## Ca4Mg in Cc, no. 9, N_{i}^{0} defect, 30 atoms per supercell
r2SCAN results
density of states within about 0.4 eV of the Fermi level: 0.954 states/eV per atom